Simulation summary

Formula; Space group; Case; Method; Binding energy (positive if they attract) (Ta_Hf(+1) + Zr_Hf(0) → Ta_Hf–Zr_Hf(+1)) [eV]; Binding energy (positive if they attract) (Ta_Hf(0) + Zr_Hf(0) → Ta_Hf–Zr_Hf(0)) [eV]; Binding energy (positive if they attract) (Ta_Hf(-1) + Zr_Hf(0) → Ta_Hf–Zr_Hf(-1)) [eV]
HfO2; Pca21; Ta on Hf's site next to Zr on Hf's site; PBE0; 0.01; 0.01; 0.02